Simulation summary

* BaAgSn [#5]: HSE06 volume of the conventional unit cell (12 atoms) 364.0 Å³, volume per atom 30.33 Å³
* HfNb4VN6 [P3m1]: MACE-MPA-0 (machine-learned potential) volume of the conventional unit cell 129.2 Å³, number of atoms in the cell 12, volume per atom 10.77 Å³
* SrC2N2Se2 [#15]: PBEsol volume of the conventional unit cell 563.6 Å³, number of atoms in the cell 28, volume per atom 20.13 Å³
* CaLa2Co [#160]: r2SCAN volume of the conventional unit cell (hexagonal axes) 414.7 Å³, number of atoms in the cell 12
* AlTaO4 [#12]: SevenNet-0 (machine-learned potential) volume of the conventional unit cell (24 atoms) 290.4 Å³, volume per atom 12.10 Å³
* AsTeF [P21]: r2SCAN+rVV10 volume of the conventional unit cell (18 atoms) 443.9 Å³
* Ag2FeF6 [#136]: r2SCAN+U volume of the conventional unit cell 254.3 Å³, number of atoms in the cell 18
* L12 FePt3 [Pm-3m]: HSE12 (remark: not the ground state) volume of the conventional unit cell (4 atoms) 58.84 Å³
* ε-W2C: r2SCAN volume of the conventional unit cell (Z = 3) 112.2 Å³, volume per atom 12.47 Å³
* NiCuAl2 [#123]: PBEsol volume of the conventional unit cell (Z = 1) 49.11 Å³
* Li2BaGeSe4 [I-42m]: r2SCAN+rVV10 volume of the conventional unit cell (Z = 2) 406.2 Å³
* Sr4SnBi [#123]: r2SCAN volume of the conventional unit cell (Z = 1) 254.0 Å³